Computed values

compound & space group & system & functional & remark & result \\
\hline
La2Pt4Ga3As & P-4m2 & - & DFT-r2SCAN & - & heat of formation -1.06 eV/atom \\
titanium borate & No. 15 & - & r2SCAN+U & the magnetic order is undecided & total magnetic moment per atom 0.20 Bohr magnetons per atom \\
ordered Ba$_{0.5}$Ca$_{0.5}$O$_2$ & No. 2 & - & DFT-r2SCAN & - & pressure derivative of the band gap 36.4 meV/GPa; computed ∂E$_g$/∂(ln V) -2.97 eV; computed change in the smallest direct energy gap per unit volumetric strain -2.97 eV; bulk modulus of elasticity 81.5 GPa \\
MnBi(10$\bar{1}$0) [P6$_3$/mmc] with a Cs(110) [Im$\bar{3}$m] overlayer & - & - & r2SCAN+rVV10 & - & work of separation 0.96 J m⁻²; closest atomic contact across the interface 3.71 Å; V$_{CPD}$ -2.21 eV \\
HfTi$_4$Cu & No. 123 & - & DFT-r2SCAN & - & Fermi-level DOS including spin-orbit effects 0.92 per eV per atom; atomization energy per atom with SOC 4.75 eV/atom \\
Ba$_6$WO$_6$F$_6$ & No. 148 & - & DFT-HSE06 & - & computed band gap 4.79 eV \\
HfPt$_6$Ga & No. 123 & neutral Hf-site vacancy, calculated in a cell of 32 atoms & DFT-PBEsol & - & N(E) within ~0.4 eV of E$_F$ 0.596 states/eV per atom \\
Ti$_4$FeCo & No. 123 & - & DFT-r2SCAN & - & volume scaling exponent of the magnetic moment 8.56; bulk modulus of elasticity 100 GPa \\